Computed values

Calculations on CaAu4Al4 in P42/nmc with r2SCAN meta-GGA yield an average QTAIM charge of Ca of 1.48 e, an average QTAIM charge of Au of -2.11 e and an average QTAIM charge of Al of 1.74 e.

With r2SCAN meta-GGA, we obtain for Ca2ZrRh3 in Cmmm an absorption cross section per unit volume of a small sphere in water from 400 to 700 nm of 23 μm²/μm³ and an absorption cross section per unit volume of a small sphere in water from 700 to 1350 nm of 6.1 μm²/μm³.

With r2SCAN+U, we obtain for BaNd2NiO5 in Immm a mean Ba on-site force constant of 68 N/m, a mean Nd on-site force constant of 246 N/m, a mean Ni on-site force constant of 216 N/m and a mean O on-site force constant of 138 N/m.

With r2SCAN meta-GGA, we obtain for Yb2Sn2O7 in Fd-3m (at 300 K) a 50% quantile of the κL-weighted phonon frequency distribution for a 100 nm grain size of 63 cm^-1 and a 90% quantile of the κL-weighted phonon frequency distribution for a 100 nm grain size of 265 cm^-1.